Computed values

| crystal | symmetry | method | mean Bader charge on copper atoms [e] | mean Bader charge on uranium atoms [e] | mean Bader charge on hydrogen atoms [e] | mean Bader charge on carbon atoms [e] | mean Bader charge on oxygen atoms [e] |
|---|---|---|---|---|---|---|---|
| Cu2U3O8(CO3)2(OH)2·4H2O | P-1 | r2SCAN+U+rVV10 | 1.32 | 3.07 | 0.64 | 2.41 | -1.15 |